Simulation summary

Hf2MnCo3 (R-3m), -1.5% biaxial strain in the (0001) plane
functional: PBEsol+DMFT
electronic specific heat coefficient Cel/T: 44.598 mJ/(mol K²)

Ti2Ge (P4/nmm)
functional: PBEsol+DMFT
electronic specific heat coefficient Cel/T: 7.656 mJ/(mol K²)